DFT results

When TiMoVC₂ (space group R3m) is calculated with r²SCAN, the atomic volume is 11.1 Å^3/atom.